GGA-PBE predicts that La<sub>2</sub>HSe<sub>2</sub>Cl [Ibam, No. 72] has a volume of the conventional unit cell of 559.2 Å³, a number of formula units Z of 4 and a volume per atom of 23.30 Å³.

GGA-PBEsol gives CuPtCo2O4 [P2/m] a volume of the unit cell of 78.94 Å³ and a number of atoms in the cell of 8.